DFT results

mBEEF gives CoCu2Ba2O2Se2 (I4/mmm) (remark: doubtful: it includes the strain energy of another functional's geometry) a formation energy of -1.39 eV per atom. PBEsol predicts that RuPrNaH6 (P42/mmc) has a density of states within about 0.4 eV of the Fermi level of 0.674 states/eV per atom, a spin polarisation near the Fermi level of 99.98 %, a largest spin moment on one atom of 1.912 μB and an energy relative to the F-43m order of 14.04 meV/atom. r²SCAN+rVV10 predicts that NbRb3Po4 (I-43m) has a mean Bader charge (Rb) of 0.77 e, a mean Bader charge (Nb) of 1.24 e and a mean Bader charge (Po) of -0.89 e. r2SCAN gives CsOH·2H2O (100) (Pca21) (top layer OH, then H and OH, from the bulk band edges) a surface ionization energy of 6.67 eV. r2SCAN gives PdV12Si3 (Pmmm) a states at the Fermi level of 1.04 per eV per atom. r2SCAN gives MgAg3Au (Cmcm) a unscreened plasma energy of free electrons of 7.11 eV, a least unscreened plasma energy over polarisations of 6.69 eV, a plasmonic quality −ε1/ε2 at 633 nm of 4.7, a sunlight absorbed by an opaque piece of 14 %, a daylight through a 10 nm film of 51 % and a width of hyperbolic range of 0.00 eV. rVV10 predicts that bromine(V) fluoride (Cmc21) (at 1.5 GPa) has a lowest optical phonon at the zone centre (negative if imaginary) of -50.85 cm⁻¹. r2SCAN gives MoThC2 (001) (Pnma) a surface energy of 1.78 J/m². r²SCAN with HSE06 band edges predicts that the Cu/AlGaSb2(001) interface (remark: this method failed a lab check: a barrier's change between two contacts on one III–V crystal; this method failed a lab check: a barrier's change between two nitrides or other such compounds on Si or Ge) has an electron barrier of 0.443 eV and a hole barrier of 0.405 eV. r²SCAN+U predicts that MnAgO2 (C2/m) (evaluated at temperature T = 300 K) has a median speed (heat carriers along the best direction) of 3.3 km/s and a median lifetime (heat carriers along the best direction) of 8.6 ps. r2SCAN gives beta-thulium pyrosilicate (evaluated at temperature T = 600 K) a lattice thermal conductivity within one 100 nm grain (a) of 4.0 W/(m K), a lattice thermal conductivity within one 100 nm grain (b) of 2.3 W/(m K) and a lattice thermal conductivity within one 100 nm grain (c) of 3.0 W/(m K). vdW-DF3-opt2 gives BiCsGeS4 (P21/c) a formation energy of -0.72 eV per atom. PBE0 predicts that Al on Si's site next to interstitial H in Si2N2O (Cmc21) has a binding energy (positive if they attract) (Al_Si(0) + H_i(+1) → Al_Si–H_i(+1)) of 0.49 eV, a binding energy (positive if they attract) (Al_Si(-1) + H_i(+1) → Al_Si–H_i(0)) of 1.24 eV and a binding energy (positive if they attract) (Al_Si(-1) + H_i(-1) → Al_Si–H_i(-2)) of -0.63 eV. r²SCAN with HSE06 band edges predicts that Y3Nb on amorphous ZrO2 (remark: a learned potential made the glass; doubtful) has a hole barrier of 4.376 eV. r²SCAN+rVV10 gives a Bi2O2S(110) [Pnnm]/AlInP2(001) [P-4m2] [zincblende (100)] stack a work of separation of 0.612 J/m², a shortest distance across of 2.13 Å and an interface dipole of -0.666 eV. SevenNet-l3i5 (machine-learned potential) predicts that Ni2PtFe2Mn (Pmmm) (remark: doubtful: it relaxed to a cell whose proportions differ from the given one's by over 8%; without LO-TO splitting) has a highest zone-center phonon frequency of 246 cm⁻¹. r2SCAN gives Sc3Bi2Te (I4/mmm) a net magnetic moment of 0.00 μB per atom. r²SCAN+rVV10 shifted to the HSE06 gap predicts that AgTeS (P1) has a theoretical onset above band gap of 0.23 eV, an onset of direct absorption at 10 per μm of 1.57 eV, a direct absorption at 589 nm of 50 per μm and an efficiency of an ideal solar cell 0.5 μm thick by direct absorption of 21.2 %. OFR2 gives Mn5Si (Cmmm) (at 4 GPa) a net magnetic moment of 0.51 μB per atom. r2SCAN gives RuVTa (P4/nmm) a log moment slope with log volume of 3.84 and a hydrostatic bulk modulus of 243 GPa. HSE06 gives Li7NaI8 (Fm-3m) a theoretical band gap of 5.14 eV. r²SCAN+U gives VSrF4 (Cmc21) a density of 4.15 g/cm³ and an energy above competing phases of 37 meV/atom. r²SCAN+rVV10 predicts that MnRb2Te2 (Ibam) (evaluated at temperature T = 300 K) has a cubic forces at classical thermal displacements percent of harmonic of 26, a four phonon percent of heat carrying phonons scattering of 12 and a tunnelling percent of conductivity of 10. PET-OMat-S (machine-learned potential) gives RhSrAs (P63/mmc) a bulk modulus of 67 GPa.